Simulation summary

[DFT (r2SCAN)] Y3Al3Ge2 (space group Cmcm): volume = 22.0 Å³/atom
[DFT (r2SCAN)] CsYBe2F8 (space group R32): distance to the next valence band = 0.00 eV
[r²SCAN+rVV10] Zn3BeTe4 (space group P-43m): electron density of states mass = 0.67 m_e, effective density of conduction states at 300 K = 1.4e+19 per cm³, distance to the next conduction band = 0.00 eV, hole mass = 0.51 m_e, hole density of states mass = 1.7 m_e, effective density of valence states at 300 K = 5.6e+19 per cm³
[r²SCAN+rVV10] Ba2Ni3 (space group P-3m1): interband ε2 (3 eV) = 7.9, interband ε2 (5 eV) = 3.3